Calculated properties

r2SCAN gives Ba$_{8}$H$_{2}$OSb$_{4}$ (I4/mmm) an incompressibility of 35 GPa.
r2SCAN predicts that tetragonal B1 Cu2 Ga1 Se4 (I$\bar{4}$) has a V/N of 19.3 Å^3/atom.
optB88-vdW gives CsF$_{6}$GeLi (P312) a V/N of 16.8 Å^3/atom.
r2SCAN + spin-orbit coupling gives hole transport in Mg$_{8}$N$_{6}$Zn (P6$_{3}$/mcm) a Seebeck coefficient S at T = 900 K and doping concentration 1e+18 cm⁻³ of 785 uV/K, a Seebeck coefficient S at T = 900 K and doping concentration 1e+19 cm⁻³ of 587 uV/K, a Seebeck coefficient S at T = 900 K and doping concentration 1e+20 cm⁻³ of 388 uV/K and a Seebeck coefficient S at T = 900 K and doping concentration 1e+21 cm⁻³ of 190 uV/K.
AM05 predicts that MgLaCuZn (Imm2) has a DOS within ~0.4 eV of E$_{F}$ of 0.547 states/eV per atom.
r2SCAN predicts that CaSbAsO6 (P312) has an electron band mass of 0.43 m₀.
r2SCAN+rVV10 with HSE06 band edges gives As on the Al site (As$_{\mathrm{Al}}$) in Al$_{2}$As$_{3}$In (Cc) (4a site (0.0, 0.42, 1), most favorable growth conditions for the defect) a charge-state +2 formation energy (E$_{F}$ at the VB maximum) of 0.05 eV, a charge-state +1 formation energy (E$_{F}$ at the VB maximum) of 0.65 eV, a charge-state 0 formation energy (E$_{F}$ at the VB maximum) of 1.70 eV, a charge-state -1 formation energy (E$_{F}$ at the VB maximum) of 3.63 eV and a charge-state -2 formation energy (E$_{F}$ at the VB maximum) of 5.77 eV.
r2SCAN+rVV10 predicts that the Tl(0001)/N-terminated Ta$_{2}$N($\bar{1}$2$\bar{1}$1) interface has a work of separation of 1.42 J m-2, a metal–substrate work of adhesion W$_{a}$ (not exceeding 2σ_metal) of 0.94 J m-2, a contact angle of 0 deg and an interfacial distance of 1.81 Å.
RS-DDH predicts that GdHO (R$\bar{3}$m) has a maximum atom-resolved spin moment of 6.843 μ_B.
r2SCAN gives ScTe$_{8}$Zr$_{4}$ (R$\bar{3}$m) a formation enthalpy of -1.12 eV per atom.
r2SCAN gives F$_{2}$O$_{3}$WZn (Cmcm) an electron mass parallel to the a-axis of 0.63 m₀, an electron m* (∥ b) of 2.8 m₀ and a c-axis electron effective mass of 4.2 m₀.
r2SCAN predicts that CuGa$_{4}$Sc$_{5}$ (P4/mmm) has a Sc 3d partial density of states at the Fermi level per eV per Sc atom of 0.81, a Cu 3d partial density of states at the Fermi level per eV per Cu atom of 0.24, a Ga 4s partial density of states at the Fermi level per eV per Ga atom of 0.023 and a Ga 4p partial density of states at the Fermi level per eV per Ga atom of 0.19.